First-principles data

With PBE, we obtain for As₃In₄N (No. 215) a unit cell volume (Z = 1) of 205.2 Å³.
With vdW-DF-cx, we obtain for Al2TaRu3 (P4/mmm) a volume of the unit cell of 84.70 Å³, a number of formula units Z of 1 and a volume per atom of 14.12 Å³.
With r²SCAN+D3(BJ), we obtain for KNaYScSe4 (P2/m) a volume of the unit cell (8 atoms) of 206.3 Å³.
Calculations on C₂₂H₂₀N₂O₃ (No. 1) with r²SCAN+rVV10 yield a unit cell volume of 438.5 Å³, a number of atoms in the cell of 47 and a volume per atom of 9.330 Å³.
Calculations on Ca2PbBr6 (C2/m) with LDA yield a cell volume V (18 atoms) of 557.2 Å³.
Calculations on ZnGeAs2 (P-4m2) with r²SCAN yield a unit cell volume of 90.24 Å³ and a number of atoms in the cell of 4.
With PBE, we obtain for CuMgO₂ (No. 187) a unit cell volume (Z = 1) of 45.54 Å³.
Calculations on Al₂Cu₃La (No. 191) with HSE06 yield a volume of the unit cell (Z = 1) of 104.1 Å³.